Computed values

| formula | symmetry | method | result |
|---|---|---|---|
| CeYZn2As2O2 | P4mm | r2SCAN | field gradient Vzz (O) -1.03 ×10²¹ V/m²; quadrupole coupling size (O) 0.639 MHz; highest NQR line (O) 0.189 MHz |
| monoclinic Sn5GeTe7 | C2/m, monoclinic | r²SCAN+rVV10 | field gradient Vzz (Ge) 2.98 ×10²¹ V/m²; field gradient's asymmetry (Ge) 0.56; quadrupole coupling size (Ge) 14.1 MHz; highest NQR line (Ge) 2.29 MHz |
| LaYNi2Ga2 | P-3m1 | r2SCAN | field gradient Vzz (Ni) 6.35 ×10²¹ V/m²; field gradient's asymmetry (Ni) 0.00; quadrupole coupling size (Ni) 24.9 MHz; highest NQR line (Ni) 12.4 MHz; field gradient Vzz (Ga) 12.9 ×10²¹ V/m²; field gradient's asymmetry (Ga) 0.00 |
| tetragonal LiTaO3 | P4/mbm, tetragonal | r2SCAN | field gradient Vzz (Li) 0.157 ×10²¹ V/m²; field gradient's asymmetry (Li) 0.73; quadrupole coupling size (Li) 0.152 MHz; highest NQR line (Li) 0.082 MHz; field gradient Vzz (Ta) -4.09 ×10²¹ V/m²; field gradient's asymmetry (Ta) 0.00 |
| SnGe2Si | I-42d | r2SCAN | field gradient Vzz (Si) -0.127 ×10²¹ V/m²; field gradient's asymmetry (Si) 0.00 |
| orthorhombic GeH3Cl | Cmc21, orthorhombic | r²SCAN+rVV10 | field gradient Vzz (Ge) 27.9 ×10²¹ V/m²; field gradient's asymmetry (Ge) 0.01; quadrupole coupling size (Ge) 132 MHz; highest NQR line (Ge) 22.1 MHz; field gradient Vzz (Cl) 19.6 ×10²¹ V/m²; field gradient's asymmetry (Cl) 0.12 |
| Sr2AcPaAs4 | P2/m | r²SCAN+rVV10 | field gradient Vzz (Ac) 11.3 ×10²¹ V/m²; field gradient's asymmetry (Ac) 0.78 |
| tetragonal Ti2Ru3Sn | P4/mmm, tetragonal | r2SCAN | field gradient Vzz (Ti) 1.23 ×10²¹ V/m²; field gradient's asymmetry (Ti) 0.00; quadrupole coupling size (Ti) 7.35 MHz; highest NQR line (Ti) 1.57 MHz; field gradient Vzz (Sn) -7.79 ×10²¹ V/m²; field gradient's asymmetry (Sn) 0.00 |